Task: estimate the PET-OMAD-S (machine-learned potential) result for orthorhombic yttrium niobium silicide (YNbSi2) (space group Pmc21, No. 26).
Answer: volume of the conventional unit cell 141.1 Å³ and number of formula units Z 2